DFT results

Crystal	Method	Work of separation [J/m²]	Shortest distance across [Å]	Contact potential [eV]
fcc Co (110) on a LaPd3 (110) substrate	r2SCAN+rVV10	3.49	2.45	0.447